Calculated properties

| Crystal | Space group | Method | Result |
|---|---|---|---|
| KLuSe2 | P-3m1 | r2SCAN+D3(BJ) | volume of the unit cell 110.6 Å³; number of formula units Z 1 |
| cubic Ru$_{2}$NbAl | No. 225 | r2SCAN | conventional cell volume 233.1 Å³; number of atoms in the cell 16; volume per atom 14.57 Å³ |
| monoclinic Ir$_{2}$As$_{3}$N | No. 4 | PBEsol | unit-cell volume 186.8 Å³; number of atoms in the cell 12; volume per atom 15.57 Å³ |
| BIn3Sb2As2 | Cmm2 | PBEsol | unit-cell volume 427.8 Å³; number of formula units Z 2 |
| monoclinic SrCoSc$_{2}$S$_{6}$ | No. 12 | r2SCAN | unit-cell volume 466.0 Å³; number of atoms in the cell 20 |
| monoclinic Zn$_{2}$HfO$_{4}$ | No. 12 | vdW-DF3-opt2 | unit-cell volume (14 atoms) 177.0 Å³; volume per atom 12.64 Å³ |
| triclinic C$_{12}$H$_{18}$Co$_{3}$N$_{4}$O$_{18}$ | No. 2 | r2SCAN+U+rVV10 | unit cell volume 488.4 Å³; number of atoms in the cell 55; volume per atom 8.880 Å³ |
| rhombohedral CoPtI$_{6}$ | No. 148 | r2SCAN+U+rVV10 | cell volume V (hexagonal axes, 24 atoms) 763.4 Å³ |
| Gd(OH)2Cl | P21/m | r2SCAN | unit cell volume (12 atoms) 145.0 Å³ |
| orthorhombic Ba$_{2}$Zn$_{2}$Al | No. 71 | PET-MAD-S 1.6 (machine-learned potential) | unit-cell volume (Z = 2) 300.4 Å³ |
| monoclinic IrCoAl$_{2}$ | No. 4 | MACE-MPA-0 (machine-learned potential) | volume of the conventional unit cell 106.8 Å³; number of formula units Z 2; volume per atom 13.35 Å³ |
| Sc4O4Se3 | Amm2 | r2SCAN | unit cell volume (Z = 2) 335.9 Å³; volume per atom 15.27 Å³ |